First-principles data

ScY2Si2 in P4/mbm, tetragonal | DFT (r2SCAN) | formation energy: -0.83 eV per atom
NbZrSe4 in P2/m, monoclinic | r2SCAN+rVV10 | formation energy: -1.23 eV per atom